Co2Ga3Ti3 (space group P-62m, hexagonal) by r²SCAN → magnetic moment 0.00 μB per formula unit